Formula & Symmetry & Method & Computed minimum direct band gap with spin-orbit coupling [eV] \\
\hline
Tl5Te2Br & I4/mcm, #140 & r²SCAN+rVV10 & 0.07 \\
LiTl2ZnCl5 & Cmc21, #36 & r²SCAN+rVV10 & 3.21 \\
Ba4BiSbO & I4mm & r²SCAN+rVV10 & 0.51 \\
K3ReH8 & I-42m, #121 & DFT-r2SCAN & 2.88 \\
Ra2ThS6 & P42/nmc, #137 & r²SCAN+rVV10 & 1.69 \\
Ca2PbUO6 & R3, #146 & DFT-r2SCAN & 1.57 \\
LiTeO2Br & P21/m, #11 & r²SCAN+rVV10 & 3.19 \\
Ta2Ru3Sn2 & R3m, #160 & DFT-r2SCAN & 1.01 \\
BaPtH4 & Immm & DFT-r2SCAN & 2.27 \\
Li2HfSe2S & Immm & DFT-r2SCAN & 1.50 \\
NaAgHfTe3 & P21/m & r²SCAN+rVV10 & 0.24 \\